Crystal	Symmetry	Functional	Result
BaAu₃Al₂	Cmcm, no. 63	DFT (r2SCAN)	mean atoms-in-molecules (AIM) charge on Ba 1.34 e; mean atoms-in-molecules (AIM) charge on Au -1.65 e; mean atoms-in-molecules (AIM) charge on Al 1.81 e
TlFe2I8	C2/m	r²SCAN+U+rVV10	mean atoms-in-molecules (AIM) charge on Tl 0.70 e; mean atoms-in-molecules (AIM) charge on Fe 1.13 e; mean atoms-in-molecules (AIM) charge on I -0.37 e
magnesium zirconate (MgZrO₃)	Pnma, no. 62	DFT (r2SCAN)	mean atoms-in-molecules (AIM) charge on Mg 1.76 e; mean atoms-in-molecules (AIM) charge on Zr 2.68 e; mean atoms-in-molecules (AIM) charge on O -1.48 e